Fe4Co3 [R-3m] / r²SCAN / states at the Fermi level: 0.47 per eV per atom
Pd8AlBi2 [C2/m] / r²SCAN / states at the Fermi level: 0.35 per eV per atom
InSn4Bi [C2/m] / r²SCAN / states at the Fermi level: 0.49 per eV per atom
MgAg3Zn2 [P4/mmm] / r²SCAN / states at the Fermi level: 0.25 per eV per atom
MgRu3B4 [Cmcm] / r²SCAN / states at the Fermi level: 0.37 per eV per atom
YTaRu2 [P4/mmm] / r²SCAN / states at the Fermi level: 0.35 per eV per atom
Y4Ir3Pd [P4/mmm] / r²SCAN / states at the Fermi level: 0.44 per eV per atom
YMgPdPt [F-43m] / r²SCAN / states at the Fermi level: 0.51 per eV per atom
BaPd4Au8 [I4/mmm] / r²SCAN / states at the Fermi level: 0.35 per eV per atom
Ac4Cu3GaO12 [Im-3m] / r²SCAN / states at the Fermi level: 0.091 per eV per atom
Sr3LaZn4 [P4/mmm] / r²SCAN / states at the Fermi level: 0.62 per eV per atom
ZrRh4Zn2Sn [P4/mmm] / r²SCAN / states at the Fermi level: 0.19 per eV per atom